First-principles data

DFT-r2SCAN gives Y2Co9Ni6Cu2 (No. 12) a ρ of 8.25 g/cm³, an atomization energy per atom of 4.66 eV/atom and a Fermi-level density of states of 0.76 per eV per atom.
DFT-r2SCAN gives LaZn (No. 221) (at the lattice parameters of LaCd) a density of states N(E) averaged over approximately E_F ± 0.2 eV of 1.216 states/eV per atom and a ⟨v_F⟩ of 3.238 10⁵ m/s.
DFT-r2SCAN predicts that CdHfF6 (No. 148) has an ε(0) of 6.1.
PBE+D3(BJ) gives a 2D sheet of Sb2Te3 (diantimony tritelluride) (No. 62) (3-layer stack) an energy of cleavage of 0.54 J m-2.
MACE-MPA-0+D3(BJ) (machine-learned potential) predicts that a 2D sheet of Bi2Te2S (No. 166) (number of layers: 1) has an energy of cleavage of 0.42 J m-2.
r2SCAN+U predicts that MgCd2Fe3O8 (C2/m) has a net magnetic moment μ of 0.00 μB/atom.
r2SCAN+U predicts that NbMoO4 (No. 109) has a highest magnetic moment on any atom of 1.69 μB, a magnetization of 0.00 T and an energy by which FM order is favored over the best competing order of -6.8 meV per magnetic atom.
DFT-r2SCAN gives AuCu3-type YIn3 (Pm-3m) (+0.5% biaxial strain in the (001) plane) a ρλ perpendicular to the c-axis of 11.55 10⁻¹⁶ Ω m², a product of resistivity and electron mean free path along the c direction of 10.34 10⁻¹⁶ Ω m², an energy difference ΔE with respect to the unstrained lattice of 0.493 meV per atom and an average in-plane stress (tensile positive) of 0.630 GPa.
DFT-HSE06 gives Pb2Mg5Se7 (R-3m) a computed E_g^dir of 2.10 eV.
r2SCAN, from the optical spectrum gives NiGa (No. 191) an ω_p,intra of 5.60 eV.
DFT-r2SCAN predicts that VNbN2 (No. 187) (at the lattice parameters of HfNbN2) has an electron-phonon resistivity at 300 K of 47.3 uOhm cm.
r2SCAN+U predicts that Cs2BeVF6 (No. 26) has a ρ of 3.87 g/cm³ and an energy relative to the most stable decomposition products of 47 meV per atom.
DD-RSH-CAM with spin-orbit coupling gives CsSrTeCl (P4/nmm) a computed E_gap of 3.47 eV.
r2SCAN+rVV10 gives FeVReO6 (No. 113) a highest magnetic moment on any atom of 3.68 μB, a magnetization of 0.00 T, an unsigned degree of spin polarisation at E_F of 0.0 % and an energy by which FM order is favored over the best competing order of -76.6 meV per magnetic atom.
DFT-PBE gives diamond-cubic germanium (No. 227) (remark: doubtful) a density of states N(E) averaged over approximately E_F ± 0.2 eV of 0.028 states/eV per atom.
LAK predicts that hexagonal La2O2S (P-3m1) (+0.8% biaxial strain in the (0001) plane) has a hole effective mass (harmonic mean over directions) of 1.860 m₀, an energy difference ΔE with respect to the unstrained lattice of 1.254 meV per atom and an average in-plane stress (tensile positive) of 1.329 GPa.
DFT-r2SCAN predicts that Li3Ga2 (No. 166) has a phonon-induced electrical resistivity parallel to the basal plane at 300 K of 11.18 uOhm cm, a phonon-limited resistivity along the c axis at 300 K of 15.23 uOhm cm, an e-ph coupling constant of 0.367 and a mean free path of electrons at 300 K of 12.93 nm.
DFT-PBEsol predicts that cubic perovskite cesium calcium tribromide (remark: doubtful) has a hole effective mass (harmonic mean over directions) of 1.277 m₀.
GW (G₀W₀@PBE) predicts that PtS (P42/mmc) has a computed E_gap of 1.24 eV. Experiment gives PtS (P42/mmc) an optical gap of 0.8 eV (300 K, direct).
DFT-r2SCAN gives AlZr4N5 (No. 156) a net magnetic moment μ of 0.00 μB/atom.
vdW-DF-cx predicts that NbSbHS2 (No. 187) has a computed E_gap of 0.00 eV.
r2SCAN+rVV10 predicts that Y3RhTe4 (No. 122) has a net magnetic moment μ of 0.00 μB/atom.
DFT-PBE predicts that BaScSb (No. 139) has an average volume per atom of 33.3 A^3/atom.
PET-MAD-S 1.6 (machine-learned potential) gives Sr2NBr (strontium nitride bromide) (No. 166) an orientation-averaged phonon thermal conductivity at 300 K of 3.453 W/(m·K), a phonon thermal conductivity perpendicular to the c-axis at 300 K of 4.054 W/(m·K), a lattice thermal conductivity κ_L along c at 300 K of 2.251 W/(m·K) and an average κ_L at 300 K (isotopically pure) of 3.483 W/(m·K).